Calculated properties

Compound, Symmetry, Theory, Result
TaNb3Au6, "Amm2, No. 38", PBEsol, volume of the conventional unit cell 340.0 Å³; number of formula units Z 2
Hg3(AsF6)2, C2/m, r²SCAN+D4, conventional cell volume 554.2 Å³; number of formula units Z 2
Al2ZrN3, "R3m, No. 160", r²SCAN, volume of the conventional unit cell (hexagonal axes) 798.5 Å³; number of atoms in the cell 72; volume per atom 11.09 Å³
Li4ScUO6, "C2, No. 5", r²SCAN+U, unit-cell volume 255.8 Å³; number of atoms in the cell 24
Cu2HgSiTe4, Fmm2, PET-OMat-S+D3(BJ) (machine-learned potential), volume of the unit cell (Z = 4) 877.8 Å³; volume per atom 27.43 Å³
Cs2PtF4Cl2, I4/mmm, PBEsol, conventional cell volume 410.4 Å³; number of atoms in the cell 18
PtAgCuIn, "Pmmm, No. 47", PBEsol, conventional cell volume (Z = 1) 62.94 Å³; volume per atom 15.74 Å³
Ni2CuAl5, "Pm, No. 6", BEEF-vdW, volume of the conventional unit cell (Z = 1) 109.5 Å³; volume per atom 13.69 Å³
Ru4Ir3RhCo2, "C2, No. 5", MACE-MPA-0 (machine-learned potential), cell volume V (20 atoms) 271.6 Å³; volume per atom 13.58 Å³
Ag5NiSn2, Pmm2, PBEsol, cell volume V 137.3 Å³; number of formula units Z 1; volume per atom 17.17 Å³
GePbSi2C3Sn, "Cm, No. 8", PBEsol, volume of the conventional unit cell (16 atoms) 251.5 Å³
Co2Ga2Ge, "P-3m1, No. 164", r²SCAN, volume of the conventional unit cell 66.41 Å³; number of formula units Z 1